Simulation summary

P2Pr (P2_1/c) was studied in r²SCAN, where its cell volume V equals 266.6 Å³ and its number of formula units Z equals 4.
Within MACE-MPA-0+D3(BJ) (machine-learned potential), BiS2 (C2/m) is found to have a cell volume V (Z = 8) of 554.9 Å³ and a volume per atom of 23.12 Å³.
2H-WTe2 (P63/mmc) was studied in optB88-vdW, where its conventional cell volume equals 163.7 Å³, its number of atoms in the cell equals 6 and its volume per atom equals 27.28 Å³.
Fe2Ga (Cmmm) was studied in r²SCAN, where its unit cell volume (Z = 4) equals 150.2 Å³.
Within PET-OMAD-S (machine-learned potential), BeCd3Se4 (I-42m) is found to have a unit cell volume of 395.9 Å³, a number of formula units Z of 2 and a volume per atom of 24.75 Å³.
Within r2SCAN+rVV10, Pt5Te4 (P2_1/c) is found to have a volume of the unit cell of 387.9 Å³ and a number of formula units Z of 2.
Within DFT-LDA, Ge4AsS2Cl (Pm) is found to have a volume of the conventional unit cell (Z = 1) of 163.2 Å³.
Within GGA-PBEsol, BiLi3 (Immm) is found to have a conventional cell volume (Z = 2) of 146.7 Å³ and a volume per atom of 18.34 Å³.
Within r²SCAN, AgF5HSb (I4mm) is found to have a unit cell volume of 287.2 Å³ and a number of formula units Z of 2.
PSb3Zn2 (Cmc2_1) was studied in PET-OMAD-S (machine-learned potential), where its volume of the conventional unit cell (24 atoms) equals 642.7 Å³.
Within GGA-PBEsol, LaY3Al4O12 (Im-3m) is found to have a unit cell volume of 405.2 Å³ and a number of atoms in the cell of 40.
Al2Ga2PSb3 (Amm2) was studied in GGA-PBEsol, where its unit cell volume equals 425.8 Å³, its number of formula units Z equals 2 and its volume per atom equals 26.61 Å³.
Within r2SCANh, wulfenite (PbMoO4) (I41/a) is found to have a cell volume V of 357.4 Å³ and a number of atoms in the cell of 24.
Fe64InSi63 (Pm-3m) was studied in r²SCAN, where its cell volume (128 atoms) equals 1306 Å³.
Within r²SCAN, CaO6Sr2U (C2/m) is found to have a conventional cell volume of 307.0 Å³ and a number of formula units Z of 2.
Within BLYP, cubic FeSbV is found to have a unit cell volume of 201.3 Å³, a number of atoms in the cell of 12 and a volume per atom of 16.78 Å³.
InO8V3 (P1) was studied in r2SCAN+U, where its unit cell volume (12 atoms) equals 148.8 Å³.
Nb5AlAs2 (I4/mcm) was studied in r²SCAN, where its unit cell volume equals 532.8 Å³ and its number of formula units Z equals 4.
β-BiFeO3 (Pnma) was studied in MACE-MPA-0 (machine-learned potential), where its unit cell volume (Z = 4) equals 250.5 Å³ and its volume per atom equals 12.53 Å³.
CdMgO2 (P4/mmm) was studied in GGA-PBEsol, where its volume of the conventional unit cell equals 46.36 Å³ and its number of formula units Z equals 1.
Within HSEsol, Au9Nb2V (P-3m1) (remark: doubtful) is found to have a unit-cell volume (Z = 1) of 207.8 Å³ and a volume per atom of 17.32 Å³.
Within DFT-LDA, CdO2Sn (P4/nmm) is found to have a unit cell volume of 121.5 Å³ and a number of formula units Z of 2.
AuCuHf2Zr8 (I4/mmm) was studied in SOGGA, where its volume of the conventional unit cell (24 atoms) equals 495.3 Å³ and its volume per atom equals 20.64 Å³.
Within GGA-PBE, RbWN2F (P4/mmm) is found to have a unit cell volume (5 atoms) of 70.12 Å³.